hcp Pd (P63/mmc) | r²SCAN + SOC | magnetic anisotropy constant -3.13 MJ/m³ | magnetic anisotropy energy -0.29 meV per magnetic atom | spin magnetisation 0.33 T